## chervetite (lead(II) pyrovanadate)
r²SCAN results
electron effective mass at 6° from the a axis: 3.4 m_0
electron mass parallel to the b-axis: 5.6 m_0
electron mass 6° off the ab-plane normal: 10 m_0

## NiGeO3 (space group R-3)
rigid-ion Morse (force field) results
remark: without LO-TO splitting
maximum zone-center phonon frequency (no LO-TO splitting): 869 1/cm

## AlB2-type scandium diboride, dilute Cu impurity
r²SCAN results
E$_{sol}$(Cu): 1.05 eV
heat of solution of copper at its solubility limit: 1.05 eV
change in supercell volume due to one Cu atom: -4.7 Å^3
solution enthalpy difference (at saturation minus from the element): 0.00 eV

## V$_4$AlInC$_2$ (space group #187), SL with (m, n) = (1, 1)
MS2 results
electronic density of states near the Fermi level (within about 0.4 eV): 0.605 states/eV per atom

## CaLaAg$_4$Si$_4$ (space group #123)
r²SCAN results
shortest Si–Si bond length: 2.30 Å
minimum Ag–Si interatomic distance: 2.59 Å
minimum Ca–Si interatomic distance: 3.24 Å
minimum La–Si interatomic distance: 3.24 Å

## YbI$_2$ (ytterbium diiodide) (space group #164)
r2SCAN with spin–orbit coupling results
remark: The undoped crystal's own electrons and holes change the coefficient by 10 μV/K or more up to 10¹⁹ per cm³ at 300 K, up to 10²¹ at 600 K and up to 10²¹ at 900 K, and the second set's often at heavier doping and lower temperature too. Those values, of which some even have their sign reversed, hang on the gap, and on giving electrons and holes the same relaxation time. r2SCAN usually makes a gap too narrow. HSE06 gives these bands a gap of 2.43 eV; The holes are so heavy that they may hop rather than move in bands, which the calculation assumes
undoped thermopower S at 300 K with relaxation time inversely proportional to the DOS: -576 μV/K
undoped thermopower S at 600 K with relaxation time inversely proportional to the DOS: -274 μV/K
undoped thermopower S at 900 K with relaxation time inversely proportional to the DOS: -198 μV/K

## Cs$_2$Rb$_3$KAt$_6$ (space group #8)
GGA-PBEsol results
bulk modulus: 10 GPa

## Ag$_2$TeCl$_6$ (space group #148)
r2SCAN+rVV10 results
calculated lowest direct bandgap: 2.82 eV
calculated band-gap energy (incl. SOC): 2.41 eV

## Nb$_2$Ru$_3$Ge$_2$ (space group #160), at T = 300 K
r²SCAN results
phonon frequency below which 50% of the heat is carried: 97 1/cm
phonon frequency below which 90% of the heat is carried: 200 1/cm

## MgHgSe2 (space group R-3m)
AFQMC results
cohesive energy of the solid: 2.636 eV atom⁻¹

## hP16-WB3 (space group P63/mmc), (10-10) surface, ending in WB4 over W2B4
r²SCAN results
surface energy: 3.63 J/m2

## hexagonal Pt$_2$Si$_3$(10$\bar{1}$0) on a chalcopyrite AgAlTe$_2$(103) substrate
r2SCAN+rVV10 results
remark: this method failed a lab check: work of separation
work of separation: 0.97 J/m2

## Mg2Hg3Zn2Se7 (space group R3m)
HSE results
calculated minimum direct band gap: 0.909 eV

## NbOBr$_2$ (niobium oxydibromide), 2D sheet
r2SCAN+SOC results
ionization potential (IP): 5.91 eV

## Ta$_2$V$_{0.75}$Fe$_{0.25}$O$_6$ (space group #136), statistically disordered mixed crystal
r2SCAN+U results
avg. NN spacing (V–O): 2.12 Å
avg. NN spacing (Fe–O): 2.14 Å

## Zn$_{0.6875}$Mg$_{0.3125}$S$_{0.4375}$Se$_{0.5625}$/Hg$_{0.125}$Zn$_{0.875}$S$_{0.3125}$Se$_{0.6875}$ interface (substrate: GaAs(001))
HSE06 with spin–orbit coupling results
barrier height for electrons going from Zn$_{0.6875}$Mg$_{0.3125}$S$_{0.4375}$Se$_{0.5625}$ to Hg$_{0.125}$Zn$_{0.875}$S$_{0.3125}$Se$_{0.6875}$: -0.431 eV
barrier height for holes going from Zn$_{0.6875}$Mg$_{0.3125}$S$_{0.4375}$Se$_{0.5625}$ to Hg$_{0.125}$Zn$_{0.875}$S$_{0.3125}$Se$_{0.6875}$: -0.429 eV
calculated bandgap of Zn$_{0.6875}$Mg$_{0.3125}$S$_{0.4375}$Se$_{0.5625}$: 2.893 eV
calculated bandgap of Hg$_{0.125}$Zn$_{0.875}$S$_{0.3125}$Se$_{0.6875}$: 2.033 eV

## La2InGaC2O2 (space group P3m1)
HLE17 results
m$_e$*: 0.95 m_0

## RbLuZnS$_3$ (space group #63)
r2SCAN+rVV10 results
energy above the hull (EAH): 2 meV per atom
cohesive energy of the solid: 4.46 eV atom⁻¹
theoretical density: 4.80 g/cm^3

## Im-3m Ta(110) on P212121 BeO2H2(101), fit 2
r2SCAN+rVV10 results
remark: this method failed a lab check: work of separation
work of separation: 1.21 J/m2

## Ag$_{14}$AuAs (space group #38)
r²SCAN results
calculated VBM–CBM gap: 0.00 eV

## MnNiPtAl (space group #216)
r²SCAN results
Fermi-level DOS including spin-orbit effects: 0.61 per eV per atom
binding energy per atom relative to free atoms (SOC included): 4.82 eV atom⁻¹

## BePb$_3$S$_4$ (space group #166)
PET-OMAD-S (machine-learned potential) results
lowest ω$_{opt}$(Γ) (< 0 if imaginary): -206.9 1/cm

## In$_2$Se (diindium selenide) (space group #164)
MACE-MPA-0 (machine-learned potential) results
mean atomic volume: 28.6 Å³ per atom

## Na3YSc2Se6 (space group C2/m)
r²SCAN results
principal EFG component V$_{zz}$ at the Y site: 1.18 ×10²¹ V/m²
η$_Q$(Y): 0.12
principal EFG component V$_{zz}$ at the Sc site: -0.043 ×10²¹ V/m²
η$_Q$(Sc): 0.32
magnitude of C$_Q$(Sc): 0.228 MHz
highest Sc NQR frequency: 0.048 MHz